Simulation summary

Cs2KUS4 in P2/m by r2SCAN+rVV10 shifted to the HSE06 gap => real part of the refractive index at 589 nm with the electric field 49° off the a axis 2.09, refractive index along the b axis at 589 nm 2.28, n(589 nm) at 32° from c 2.37